DFT results

[PBEsol] rhombohedral CuRhMg₂O₆ in R3: unit cell volume (hexagonal axes) = 298.1 Å³, number of formula units Z = 3
[PBE] tetragonal CaSb₂O₆ in P4₂/mnm: unit cell volume = 232.7 Å³, number of atoms in the cell = 18, volume per atom = 12.93 Å³